{"compound": "triclinic strontium chromium oxide Sr4Cr3O9", "space_group": "P1", "method": "HSE06", "calculated band gap Eg [eV]": 2.37}
{"compound": "Ca2Pd3Zn", "space_group": "R-3m", "system": "(11-23) surface", "method": "r2SCAN", "vacuum work function [eV]": 3.31}
{"compound": "BaIrP", "space_group": "P213", "system": "(100) surface, ending in P over Ba", "method": "r2SCAN", "scalar surface stress ½ Tr f (positive if tensile) [N/m]": 0.5}
{"compound": "CaPt2Ga2", "space_group": "P4/nmm", "method": "r2SCAN", "orbital-resolved DOS at EF for Ca 3d (eV⁻¹ per Ca atom)": 0.37, "orbital-resolved DOS at EF for Pt 5d (eV⁻¹ per Pt atom)": 0.24, "orbital-resolved DOS at EF for Ga 4s (eV⁻¹ per Ga atom)": 0.068, "orbital-resolved DOS at EF for Ga 4p (eV⁻¹ per Ga atom)": 0.47}
{"compound": "monoclinic manganese mercury telluride Mn3HgTe4", "space_group": "Pm", "method": "HSE06", "remark": "not the ground state", "magnetic moment [Bohr magnetons per atom]": 1.87}
{"compound": "trigonal rubidium potassium mercury arsenide RbKHg2As2", "space_group": "P-3m1", "method": "r²SCAN+rVV10", "color coordinate L*": 64, "a*": -4, "CIELAB yellow-blue coordinate b*": -8, "colour coordinate C* (CIELAB)": 9}
{"compound": "TlBBr3", "space_group": "P21/c", "method": "r²SCAN+rVV10", "Tl 6s electron count per atom (filled states)": 2.0, "band center ε_6s − E_VBM of occupied Tl states [eV]": -3.51, "Tl 6p electron count per atom (filled states)": 0.8, "B 2p electron count per atom (filled states)": 2.2, "Br 4p electron count per atom (filled states)": 5.2, "band center ε_4p − E_VBM of occupied Br states [eV]": -2.09}
{"compound": "tetragonal Hf-Zr-Zn compound HfZr3Zn4", "space_group": "P4/mmm", "method": "r2SCAN", "unscreened plasma energy of the conduction electrons [eV]": 1.98, "minimum principal-axis bare plasma energy ħω_p,min [eV]": 1.79, "lowest volume plasmon energy Ep [eV]": 15.39, "solar absorptance of an opaque sample [%]": 45, "T_lum (film thickness 10 nm) [%]": 17, "energy width ΔE of the hyperbolic window [eV]": 0.00}
{"compound": "monoclinic Mn-Re-Au-Ga compound MnReAu2Ga4", "space_group": "C2/m", "method": "MACE-MPA-0 (machine-learned potential)", "enthalpy of formation [eV per atom]": -0.06}
{"compound": "rock salt MgSe", "space_group": "Fm-3m", "system": "interstitial Se", "method": "HSE06", "double donor level (+2/+1) above Ev [eV]": 0.42, "double donor level (+2/+1) below Ec [eV]": 2.24, "donor level (+1/0) above Ev [eV]": 0.82, "donor level (+1/0) below Ec [eV]": 1.83}
{"compound": "triclinic SnI4O12", "space_group": "P-1", "system": "Sb on the Sn site", "method": "r²SCAN+rVV10 with HSE06 band edges", "transition level (+1/-1) above Ev [eV]": 2.97, "transition level (+1/-1) below Ec [eV]": 1.23}
{"compound": "monoclinic Bi2BaB4O10", "space_group": "P21/c", "system": "F on the O site, site 4e at 0.44 0.12 0.41, in the growth that favours it most", "method": "r²SCAN with HSE06 band edges", "defect formation energy at the valence band maximum (q = +1) [eV]": -1.89, "defect formation energy at the valence band maximum (q = 0) [eV]": 1.59, "defect formation energy at the valence band maximum (q = -1) [eV]": 5.91}
{"compound": "cubic francium rubidium lead fluoride Fr2RbPbF6", "space_group": "Fm-3m", "method": "r2SCAN", "distance between the nearest lead and fluorine atoms [angstrom]": 2.24, "distance between the nearest rubidium and fluorine atoms [angstrom]": 2.66, "distance between the nearest francium and fluorine atoms [angstrom]": 3.47}
{"compound": "CuO", "space_group": "P42/mmc", "system": "at 300 K", "method": "r2SCAN", "frequency at 50% cumulative lattice thermal conductivity [1/cm]": 85, "frequency at 90% cumulative lattice thermal conductivity [1/cm]": 186}
{"compound": "rhombohedral Hg2Mn2STe3", "space_group": "R3m", "method": "r2SCAN", "enthalpy of formation [eV per atom]": -0.40}
{"compound": "Cu2Cd0.6Zn0.4GeTe4", "space_group": "I-42m", "system": "randomly mixed alloy", "method": "HSE06", "calculated electronic band gap Eg with SOC included [eV]": 0.41, "calculated smallest direct gap [eV]": 0.65, "calculated band gap bowing parameter [eV]": 0.04}